[r2SCAN + spin-orbit coupling] Ga2Ni9Co (P4/mmm): spin-only magnetisation = 0.57 T
[DD-RSH-CAM] apatite-type V3Sr5O12F, v_O center, site multiplicity 6, Wyckoff letter h, frac. coords 0.53 0.13 0.25 (remark: further charges may be stable): E(1+/2+) - E_VBM = 3.84 eV, E(0/1+) - E_VBM = 5.93 eV, donor ionization energy (0/1+) = 2.00 eV
[r2SCAN+U+rVV10 shifted to the HSE06 gap] CoPO3F·3H2O (P-1): long-wavelength limit of the optical refractive index n∞ = 1.55, high-frequency dielectric constant = 2.42, optical constant n at 589 nm = 1.57, long-wavelength birefringence = 0.036, birefringence at 589 nm = 0.038, Abbe number = 75
[r2SCAN] CaAlCl5 (C2/c): computed Eg = 4.69 eV
[r2SCAN] TaNbSn (I4mm): ε′(633 nm) = 7.3, imaginary permittivity ε″ at 633 nm = 25
[r2SCAN] AlCrPt2 (P4/mmm): nearest-neighbour Pt–Al distance = 2.71 angstrom, nearest-neighbour Pt–Cr distance = 2.71 angstrom
[r2SCAN+U] TcCoSr2O6 (P-1): net magnetization = 0.00 μB per atom
[r2SCAN] Sc2Au2In (P4/mbm): nearest-neighbour Sc–Au distance = 2.80 angstrom, nearest-neighbour Au–In distance = 3.00 angstrom
[LDA] In2GaAlP4 (Cm), -1.2% biaxial strain in the (100) plane: energy difference ΔE with respect to the unstrained lattice = 3.609 meV atom⁻¹, ⟨σ∥⟩ (tension positive) = -2.070 GPa
[PBEsol+U] V2Zn3O8 (Cmce), Co_V center, 1 of 4 replaced: total magnetization of the cell = 4 μ_B, maximum local spin moment = 2.662 μ_B
[r2SCAN] C substituting for Si at the Y3Si5(0001)/Si(111) interface, areal density 1.3 × 10¹⁴ cm⁻² (remark: another sort of site lies lower; an idealized interface; this method failed its lab check): relative energy E_rel on an interior Si lattice site (main interface site taken as zero) = 0.06 eV, E(Si site, 6th atomic layer of Si) − E(main interface site) = 0.05 eV, E_rel (substitutional, Si atomic layer 3, main interface site = 0) = 0.00 eV, energy difference ΔE (substitutional site in the 2nd Si atomic plane minus main interfacial site) = 0.56 eV, total energy with the impurity replacing Si in the first atomic layer of Si minus that with it at the main interface site = 0.54 eV, E(interstitial at interface) − E(main interface site) = -0.05 eV
[r2SCAN] K3Rb2IO6 (C2/m): formation energy relative to the convex hull = 0.0 meV atom⁻¹, E_coh = 3.21 eV/atom, D_calc = 3.95 g/cc, SOC-corrected formation energy = -1.339 eV/atom